First-principles data

MgCu2Ge [Cmcm]
functional: r2SCAN
mean Bader charge (Mg): 1.62 e
mean Bader charge (Cu): -0.41 e
mean Bader charge (Ge): -0.80 e

GaIr2Ca2 [C2/c]
functional: r2SCAN
mean Bader charge (Ca): 1.36 e
mean Bader charge (Ir): -1.46 e
mean Bader charge (Ga): 0.19 e

PtSn3S8 [R-3m], isolated sheet, 2 layers
functional: rev-vdW-DF2
surface ionization energy: 6.6 eV

ordered Mg0.5Zn0.5Sc [P4mm], neutral Zn vacancy, 32-atom cell
functional: mBEEF
density of states within about 0.4 eV of the Fermi level: 0.976 states/eV per atom

Bi2Ni3S2 [I213]
functional: r²SCAN+rVV10
shear modulus: 25 GPa
Young's modulus: 69 GPa

Zr4Sr3BaSe12 [Pm]
functional: r²SCAN+rVV10
calculated least direct gap: 0.45 eV

gallium(III) arsenide, Si dopant on a Ga site adjacent to a Se dopant on an As site
functional: HSE06
metastable transition level above valence band (+2/+1): 1.14 eV
metastable transition level below conduction band (+2/+1): 0.21 eV
metastable transition level above valence band (+1/0): 1.02 eV
metastable transition level below conduction band (+1/0): 0.33 eV

Sr2TiVO6 [C2/m]
functional: r²SCAN+U
electron mass (at 3° from c): 0.64 m_e
electron mass (along b): 0.69 m_e
electron mass (at 3° from the normal to the bc plane): 1.4 m_e